DFT results

Q: What does r2SCAN with HSE06 band edges give for the Al_Sn defect in Cu₆Zn₃Sn₃Se₄S₈ [#8] (at (0.33, 0, 0.17) on Wyckoff site 2a, growth optimized to form this defect)?
A: The formation energy with Fermi level in mid gap is 0.37 eV.

Task: estimate the r2SCAN with independent particles and HSE06's gap, where absorption reaches 1 per μm result for RbAu [Fm-3m].
Answer: photon energy at which absorption reaches 1 per μm 2.65 eV

Task: estimate the PET-OMat-S+D3(BJ) (machine-learned potential) result for LuAgSe₂ [#113].
Answer: lowest optical phonon at the zone centre (negative if imaginary) 45.50 cm⁻¹

Q: What does r2SCAN+rVV10 with HSE06 band edges give for tetragonal InGaSb₂(112) [zincblende (110)] on orthorhombic KAuO₂(010)?
A: The valence offset (film less substrate) is 0.851 eV and the conduction offset (film less substrate) is -1.94 eV.

Q: What does MEAM (force field) give for MnFe₃ [#123]?
A: The volume is 12 Å³ per atom.

Q: What does r2SCAN give for BaH₂TeO₂F₄ [#31]?
A: The rms displacement along one axis at 0 K (Ba) is 0.041 Å, the rms displacement along one axis at 0 K (H) is 0.139 Å, the rms displacement along one axis at 0 K (Te) is 0.038 Å, the rms displacement along one axis at 0 K (O) is 0.064 Å and the rms displacement along one axis at 0 K (F) is 0.073 Å.

Task: estimate the r2SCAN result for Ti₂Ni [#140].
Answer: colour CIELAB (L*) 78, colour CIELAB (a*) -2, colour CIELAB (b*) 3 and colour CIELAB (C*) 3

Task: estimate the r2SCAN result for K₂CrH₅ [#123].
Answer: quadrupole coupling size (Cr) 32.3 MHz and highest NQR line (Cr) 16.2 MHz

Q: What does r2SCAN give for Bi₂TeO₆ [#14]?
A: The strongest Raman line is 284 cm-1, the strongest Raman line percent of area is 25, the strongest Raman line efficiency is 460 ×10⁻⁹ per cm per sr, the total Raman efficiency is 1800 ×10⁻⁹ per cm per sr and the mean electronic permittivity is 4.17.

Task: estimate the r2SCAN result for ScFeB2 [Pnma].
Answer: nearest neighbours (B–B) 1.72 Å, nearest neighbours (Fe–B) 2.11 Å and nearest neighbours (Sc–B) 2.45 Å

Task: estimate the r2SCAN with HSE06 band edges result for the Cl_O defect in CaTe₂O₅ [#14] (4e Wyckoff site, (x, y, z) = (0.48, 0.61, 0.09)).
Answer: emission width at 300 K (hole capture at charge 0) 0.65 eV

Q: What does r2SCAN give for Ag₄Al₃ [#8]?
A: The electrons per atom (filled shells, Ag 4d) is 9.8, the band centre from the Fermi level (filled shells, Ag 4d) is -5.63 eV, the electrons per atom (filled shells, Al 3p) is 2.4 and the band centre from the Fermi level (filled shells, Al 3p) is -4.10 eV.

Task: estimate the GW (G0W0@r2SCAN) result for 3R β-CuSCN [R3m].
Answer: quasiparticle weight at valence top 0.72 and quasiparticle weight at conduction bottom 0.81

Q: What does r2SCAN give for LuCoC₂ [#38]?
A: The bulk modulus is 189 GPa.

Q: What does a dielectric-dependent hybrid with spin–orbit coupling give for the interface of β-Al₀.₇₅In₀.₅Ga₀.₇₅O₃ with β-Al₀.₂₅In₀.₂₅Ga₁.₅O₃ grown on β-Ga₂O₃(001) (remark: this method failed a lab check: barrier for holes)?
A: The hole barrier from the first layer into the second is 0.107 eV.

Task: estimate the r2SCAN result for an isolated Al solute atom in Sc₈C₄N [#166] (remark: it replaces Sc).
Answer: heat of solution at saturation 1.08 eV and change of volume -6.3 Å³ per solute atom

Q: What does r2SCAN+rVV10 give for C₂₀H₂₀F₆O₄PS₈ [#2]?
A: The permittivity at 633 nm (ε1) is 3.2 and the permittivity at 633 nm (ε2) is 0.07.

Task: estimate the r2SCAN result for HfRh₄Al₃ [#166].
Answer: unscreened plasma energy of free electrons 3.92 eV, least unscreened plasma energy over polarisations 3.31 eV, lowest plasmon 19.19 eV, sunlight absorbed by an opaque piece 51 %, daylight through a 10 nm film 29 % and width of hyperbolic range 0.00 eV

Q: What does r2SCAN with spin–orbit coupling give for C₁₈H₁₄O₂S₂ [#2]?
A: The valence spin splitting is 0.00 meV, the valence spin splitting coefficient α is 0.00 eV Å, the conduction spin splitting is 0.00 meV and the conduction spin splitting coefficient α is 0.00 eV Å.

Task: estimate the r2SCAN+rVV10 shifted to the HSE06 gap result for BaBiCuTe₃ [#11].
Answer: refractive index at long wavelengths 3.28, electronic permittivity 10.8, refractive index at 589 nm 4.13, birefringence at long wavelengths 0.198, birefringence at 589 nm 0.693 and onset of direct absorption at 1 per μm 1.85 eV

Q: What does r2SCAN with HSE06 band edges give for the Asᵢ defect in Ba₃(AsO₄)₂ [#166]?
A: The emission width at 300 K (electron capture at charge +3) is 0.88 eV.

Q: What does r2SCAN give for SrPt₆Au₆ [#71]?
A: The states at Fermi level with spin-orbit coupling is 0.55 per eV per atom.

Task: estimate the r2SCAN result for Fe₂HfSb [#194].
Answer: nearest neighbours (Fe–Fe) 2.39 Å, nearest neighbours (Fe–Sb) 2.62 Å and nearest neighbours (Fe–Hf) 2.76 Å

Task: estimate the evGW0@r2SCAN result for wurtzite BeSe [P63mc] (+3% shear strain between [1-100] and [11-20]).
Answer: calculated smallest direct gap 5.391 eV
Experiment gives unstrained BeSe (zincblende, F-43m) a smallest direct gap of 5.5 eV (direct gap at zone centre).

Task: estimate the HISS result for MgCd3S4 [R3m].
Answer: calculated band gap 3.0 eV

Q: What does r2SCAN+U give for CoAl2O4 [Fd-3m]?
A: The magnetic moment is 0.0 μB per atom.

Task: estimate the r2SCAN result for Sc5GaGe2 [I4/mcm].
Answer: nearest neighbours (Sc–Ge) 2.73 Å and nearest neighbours (Sc–Ga) 3.01 Å

Q: What does r2SCAN give for Zr₄Sb₃ [#220]?
A: The states at the Fermi level per eV per atom of its element (Zr 4d) is 1.06, the states at the Fermi level per eV per atom of its element (Sb 5s) is 0.015 and the states at the Fermi level per eV per atom of its element (Sb 5p) is 0.14.

Task: estimate the r2SCAN result for Y₄Ru₃Cu [#123].
Answer: states at the Fermi level 0.42 per eV per atom

Task: estimate the PBEsol result for ScZrRuCu [#99].
Answer: bulk modulus 133 GPa

Q: What does vdW-DF2 give for the (11-20) surface of BaCa2Br6 [P-31m] (11.0 Å film)?
A: The surface ionization energy is 7.2 eV.

Task: estimate the r2SCAN+rVV10 result for C₈H₆AgNO₂ [#14].
Answer: formation energy -0.2 eV per atom